Formula  Space group  System  Method  Remark  Result
Sr4Cu2O7  P2_1/c  conduction-band electrons  r2SCAN+SOC  The undoped crystal's own electrons and holes change the coefficient by 10 μV/K or more up to 10¹⁹ per cm³ at 900 K, and the second set's often at heavier doping and lower temperature too. Those values hang on the gap, and on giving electrons and holes the same relaxation time. r2SCAN usually makes a gap too narrow  (S²σ/τ)_max at T = 600 K 9.4 ×10¹⁰ W/(m K² s); (S²σ/τ)_max at T = 900 K 7.7 ×10¹⁰ W/(m K² s)
CrB-type tantalum monoboride  -  conduction-band electrons  r2SCAN+SOC  The undoped crystal's own electrons and holes change the coefficient by 10 μV/K or more up to 10²¹ per cm³ at 300 K, up to 10²¹ at 600 K and up to 10²¹ at 900 K, and the second set's often at heavier doping and lower temperature too. Those values hang on the overlap, and on giving electrons and holes the same relaxation time. r2SCAN can close a real gap. HSE06 gives these bands no gap  (S²σ/τ)_max at T = 300 K 7.5 ×10¹⁰ W/(m K² s); (S²σ/τ)_max at T = 600 K 26 ×10¹⁰ W/(m K² s); (S²σ/τ)_max at T = 900 K 48 ×10¹⁰ W/(m K² s)
LaPdP  P6_3/mmc  hole transport  HSE06+SOC  -  (S²σ/τ)_max at T = 300 K 1.6 ×10¹⁰ W/(m K² s); (S²σ/τ)_max at T = 600 K 4.9 ×10¹⁰ W/(m K² s); (S²σ/τ)_max at T = 900 K 8.2 ×10¹⁰ W/(m K² s)
tin niobate  R3  conduction-band electrons  r2SCAN+SOC  The electrons are so heavy that they may hop rather than move in bands, which the calculation assumes  (S²σ/τ)_max at T = 300 K 2.6 ×10¹⁰ W/(m K² s); (S²σ/τ)_max at T = 600 K 1.6 ×10¹⁰ W/(m K² s); (S²σ/τ)_max at T = 900 K 2.2 ×10¹⁰ W/(m K² s)
Ge3N4  P31c  holes  HSE06+SOC  -  (S²σ/τ)_max at T = 300 K 16 ×10¹⁰ W/(m K² s); (S²σ/τ)_max at T = 600 K 21 ×10¹⁰ W/(m K² s); (S²σ/τ)_max at T = 900 K 23 ×10¹⁰ W/(m K² s)
rock-salt erbium monoarsenide  -  hole transport  r2SCAN+SOC  The undoped crystal's own electrons and holes change the coefficient by 10 μV/K or more up to 10²⁰ per cm³ at 300 K, up to 10²¹ at 600 K and up to 10²¹ at 900 K, and the second set's often at heavier doping and lower temperature too. Those values, of which some even have their sign reversed, hang on the overlap, and on giving electrons and holes the same relaxation time. r2SCAN can close a real gap. In the DFT code and without spin-orbit coupling, HSE06 gives these bands no gap  (S²σ/τ)_max at T = 300 K 0.86 ×10¹⁰ W/(m K² s); (S²σ/τ)_max at T = 600 K 3.2 ×10¹⁰ W/(m K² s); (S²σ/τ)_max at T = 900 K 6.2 ×10¹⁰ W/(m K² s)
magnesium scandium selenide spinel  -  hole transport  HSE06+SOC  -  (S²σ/τ)_max at T = 300 K 6.5 ×10¹⁰ W/(m K² s); (S²σ/τ)_max at T = 600 K 17 ×10¹⁰ W/(m K² s); (S²σ/τ)_max at T = 900 K 29 ×10¹⁰ W/(m K² s)
YAgZnF6  P-31c  conduction-band electrons  HSE06+SOC  -  (S²σ/τ)_max at T = 300 K 3.0 ×10¹⁰ W/(m K² s); (S²σ/τ)_max at T = 600 K 9.0 ×10¹⁰ W/(m K² s)